r²SCAN predicts that Ir2RhScB (space group #123) has a plasma frequency of 3.83 eV, a root-mean-square Fermi velocity of 3.92 ×10⁵ m/s, an electrical resistivity times electron MFP of 13.6 ×10⁻¹⁶ Ω m², a lowest plasma frequency ω_p of 3.80 eV, a largest principal plasma frequency of 3.84 eV and a ρλ product along the best axis of 13.4 ×10⁻¹⁶ Ω m².